compound, symmetry, method, result
CoMgB2O5, P-1, r2SCAN+U, unit cell volume 172.8 Å³; number of atoms in the cell 18
ZnPtZr2, P4mm, PBE, cell volume V (4 atoms) 75.67 Å³
Ga4S3Se3, P2/m, LDA, unit-cell volume 198.6 Å³; number of formula units Z 1
Sr2Ca2Sb2S, I4/mmm, BEEF-vdW, cell volume V (Z = 2) 474.0 Å³
Ga2BeSe4, I-4, r2SCAN+rVV10, unit-cell volume (14 atoms) 309.3 Å³; volume per atom 22.09 Å³
GeSiO4, Cmmm, LDA, cell volume V 101.8 Å³; number of formula units Z 2; volume per atom 8.483 Å³
Bi2FeGaO6, R3, HSE06, "volume of the unit cell (hexagonal axes, Z = 3) 373.2 Å³; volume per atom 12.44 Å³"
GaAlBiScO6, R3, PBEsol, unit cell volume (hexagonal axes) 325.6 Å³; number of atoms in the cell 30
CrRuPt4, Pmmm, PBEsol, volume of the conventional unit cell (Z = 1) 85.44 Å³; volume per atom 14.24 Å³
In2NAs, P3m1, revPBE, unit cell volume 90.70 Å³; number of atoms in the cell 4; volume per atom 22.68 Å³
LuCuOSe, P4/nmm, HSE06, unit cell volume 128.2 Å³; number of atoms in the cell 8
HfSiC2, R3m, PBEsol, unit cell volume (hexagonal axes) 155.6 Å³; number of atoms in the cell 12
BiIn, P63/mmc, r2SCAN, cell volume (Z = 2) 124.0 Å³
Cd2SiAs2Br2, I-42d, r2SCAN+rVV10, cell volume (112 atoms) 3031 Å³; volume per atom 27.06 Å³
Y4AsP3, Pm-3m, PBEsol, volume of the conventional unit cell 179.4 Å³; number of formula units Z 1
LiLuSTe, R-3m, PET-OMat-S (machine-learned potential), "unit cell volume (hexagonal axes, Z = 6) 579.8 Å³; volume per atom 24.16 Å³"